Q: What does G0W0@r2SCAN (with r2SCAN's spin-orbit coupling added) give for InAlO3 in R3c?
A: The calculated excess of the least direct gap over the band gap by G0W0 with spin-orbit coupling is 0.00 eV.

Q: What does G0W0@r2SCAN (with r2SCAN's spin-orbit coupling added) give for CaLa2Se4 in Fd-3m?
A: The calculated excess of the least direct gap over the band gap by G0W0 with spin-orbit coupling is 0.00 eV.